trilithium heptaphosphide (Li3P7) (space group P212121) | r²SCAN | effective mass of electrons 1.50 m_0
AgAuGa2Te4 (space group P1) | HSE06 (remark: doubtful: it relaxed to a cell whose proportions differ from the given one's by over 8%) | effective mass of electrons 0.86 m_0
NaNCO (space group Cmcm), at 8 GPa | TASK | effective mass of electrons 1.41 m_0
C9H13ClO4 (space group P21) | r2SCAN+rVV10 | effective mass of electrons 5.40 m_0